First-principles data

## C22H18CuN2O18Yb2 [P-1]
r2SCAN+rVV10 results
Yb spin moment magnitude (with SOC): 0.84 μB
Cu spin moment magnitude (with SOC): 0.65 μB
total spin magnetic moment with spin-orbit coupling: 0.83 μB per formula unit

## YCo6Sn6 [P6/mmm]
r2SCAN results
Co spin moment magnitude (with SOC): 1.41 μB

## strontium indium plutonium oxide (SrInPuO6) [P-31c]
r2SCAN results
Pu spin moment magnitude (with SOC): 1.10 μB
total spin magnetic moment with spin-orbit coupling: 0.97 μB per formula unit

## Co2WAl intermetallic [P4/mmm]
r2SCAN results
Co spin moment magnitude (with SOC): 1.16 μB